First-principles data

BiS2 [C2/m], electrons by r²SCAN + SOC (remark: The undoped crystal's own electrons and holes change the coefficient by 10 μV/K or more up to 10¹⁸ per cm³ at 900 K, and the second set's often at heavier doping and lower temperature too. Those values hang on the gap, and on giving electrons and holes the same relaxation time. r2SCAN usually makes a gap too narrow. HSE06 gives these bands a gap of 1.23 eV) => absolute Seebeck coefficient S(T = 600 K) at doping level N = 1e+18 cm⁻³ -564 μV K⁻¹, absolute Seebeck coefficient S(T = 600 K) at doping level N = 1e+19 cm⁻³ -371 μV K⁻¹, absolute Seebeck coefficient S(T = 600 K) at doping level N = 1e+20 cm⁻³ -206 μV K⁻¹, absolute Seebeck coefficient S(T = 600 K) at doping level N = 1e+21 cm⁻³ -84 μV K⁻¹
Cu2MoSe4 [I-42m], conduction electrons by HSE06 + SOC => absolute Seebeck coefficient S(T = 600 K) at doping level N = 1e+18 cm⁻³ -729 μV K⁻¹, absolute Seebeck coefficient S(T = 600 K) at doping level N = 1e+19 cm⁻³ -531 μV K⁻¹, absolute Seebeck coefficient S(T = 600 K) at doping level N = 1e+20 cm⁻³ -336 μV K⁻¹, absolute Seebeck coefficient S(T = 600 K) at doping level N = 1e+21 cm⁻³ -160 μV K⁻¹
IrBi2 [P21/c], free holes by r²SCAN + SOC (remark: The undoped crystal's own electrons and holes change the coefficient by 10 μV/K or more up to 10²⁰ per cm³ at 300 K, up to 10²⁰ at 600 K and up to 10²¹ at 900 K, and the second set's often at heavier doping and lower temperature too. Those values, of which some even have their sign reversed, hang on the overlap, and on giving electrons and holes the same relaxation time. HSE06 gives these bands a gap of 0.07 eV) => absolute Seebeck coefficient S(T = 600 K) at doping level N = 1e+18 cm⁻³ 15 μV K⁻¹, absolute Seebeck coefficient S(T = 600 K) at doping level N = 1e+19 cm⁻³ 31 μV K⁻¹, absolute Seebeck coefficient S(T = 600 K) at doping level N = 1e+20 cm⁻³ 130 μV K⁻¹, absolute Seebeck coefficient S(T = 600 K) at doping level N = 1e+21 cm⁻³ 101 μV K⁻¹